Computed values

orthorhombic TcP<sub>3</sub>(100)/orthorhombic CdP<sub>2</sub>(100) stack | r2SCAN+rVV10 with HSE06 band edges | valence-band edge of TcP<sub>3</sub> above that of CdP<sub>2</sub> 0.20 eV | conduction-band edge of TcP<sub>3</sub> above that of CdP<sub>2</sub> -0.97 eV
tetragonal N<sub>2</sub>TiZn (space group I-42d, no. 122), absolute temperature 300 K | r2SCAN meta-GGA | cubic-to-harmonic force ratio in percent at classical thermal displacements 16 | percentage contribution of four-phonon processes to the scattering of heat-carrying phonons 4 | percentage of lattice thermal conductivity from wave-like tunnelling 1